formula & space group & theory & result \\
\hline
Ta2Nb3Ni & R-3m & PET-OMat-S (machine-learned potential) & volume of the unit cell (hexagonal axes, 18 atoms) 315.0 Å³; volume per atom 17.50 Å³ \\
BaSn2P2 & R-3m, No. 166 & r2SCAN+rVV10 & volume of the conventional unit cell (hexagonal axes, Z = 3) 410.4 Å³; volume per atom 27.36 Å³ \\
BaSn4 & I-4m2, No. 119 & r²SCAN & cell volume 365.7 Å³; number of formula units Z 2 \\
UMn4Al8 & I4/mmm, No. 139 & r²SCAN & cell volume (Z = 2) 405.1 Å³; volume per atom 15.58 Å³ \\
Mg2ZrGeO6 & R3, No. 146 & TPSS & unit cell volume (hexagonal axes, 30 atoms) 322.3 Å³ \\
Ga8Sb7As & F-43m, No. 216 & SevenNet-l3i5 (machine-learned potential) & conventional cell volume 1828 Å³; number of formula units Z 4 \\
Tl4SiO4 (thallium(I) orthosilicate) & I-4, No. 82 & r²SCAN & unit cell volume (Z = 2) 399.8 Å³; volume per atom 22.21 Å³ \\
Heusler Co2FeIn & - & r²SCAN & conventional cell volume (Z = 4) 209.7 Å³ \\
BiGaWO6 & P312, No. 149 & r²SCAN & cell volume (9 atoms) 114.1 Å³; volume per atom 12.68 Å³ \\
NaGeN & P63mc & PET-OMat-S (machine-learned potential) & volume of the conventional unit cell (Z = 2) 88.22 Å³ \\
AuAg2Sn4 & C2/m, No. 12 & HSE12s & unit-cell volume 329.5 Å³; number of formula units Z 2; volume per atom 23.54 Å³ \\
MnZn2Ga & P4/mmm, No. 123 & r²SCAN & volume of the unit cell (Z = 1) 55.92 Å³ \\
hexagonal diamond (carbon) & - & TPSS & unit cell volume (4 atoms) 22.84 Å³; volume per atom 5.710 Å³ \\
BaPdF5 & Immm & PBEsol & cell volume V 262.4 Å³; number of formula units Z 2; volume per atom 18.74 Å³ \\
PtGa & P63/mmc, No. 194 & r²SCAN & cell volume V (Z = 2) 67.48 Å³ \\
ZrSn2S6 & C2/m, No. 12 & MACE-MPA-0+D3(BJ) (machine-learned potential) & cell volume (18 atoms) 398.8 Å³ \\
BaPbS2 & Pm, No. 6 & r²SCAN & unit cell volume (Z = 1) 123.4 Å³; volume per atom 30.86 Å³ \\
C15 ZrCr2 & - & vdW-DF3-opt2 & conventional cell volume (24 atoms) 355.2 Å³; volume per atom 14.80 Å³ \\
RbAgMgCl4 & I4mm & r²SCAN & unit-cell volume 375.2 Å³; number of atoms in the cell 14 \\
NdRu3Si2 & P6/mmm, No. 191 & PBE & unit cell volume 100.6 Å³; number of formula units Z 1; volume per atom 16.76 Å³ \\
YRhZn2Cd2 & Imm2, No. 44 & PBEsol & unit cell volume 209.7 Å³; number of formula units Z 2; volume per atom 17.48 Å³ \\
CuIn & R-3m, No. 166 & PBE & cell volume V (hexagonal axes) 111.3 Å³; number of formula units Z 3 \\
Sn2GeSi5 & Cmm2, No. 35 & LDA & unit-cell volume 364.4 Å³; number of formula units Z 2 \\
C49 zirconium disilicide & - & PBEsol & conventional cell volume 195.6 Å³; number of atoms in the cell 12 \\
W2IrPt & I4/mmm & PBEsol & unit cell volume 119.0 Å³; number of formula units Z 2 \\
Hf2Si3 & I-4m2, No. 119 & r2SCAN+rVV10 & unit-cell volume (Z = 4) 327.2 Å³ \\
Ni3InSn2 & P6/mmm & N12 & volume of the conventional unit cell 100.4 Å³; number of atoms in the cell 6 \\
NaGeSb & P63mc, No. 186 & HSE06 & volume of the unit cell (6 atoms) 167.9 Å³; volume per atom 27.99 Å³ \\
1T-palladium diselenide & - & rVV10 & conventional cell volume 63.11 Å³; number of atoms in the cell 3 \\
NbMoN2 & P-6m2 & PET-MAD-S 1.6 (machine-learned potential) & volume of the unit cell (4 atoms) 41.47 Å³ \\
Si7C & C2/m & MACE-MPA-0 (machine-learned potential) & cell volume 563.9 Å³; number of atoms in the cell 32; volume per atom 17.62 Å³ \\
RbK2CeCl6 & P21/c, No. 14 & r2SCAN+U & volume of the conventional unit cell (Z = 2) 679.8 Å³ \\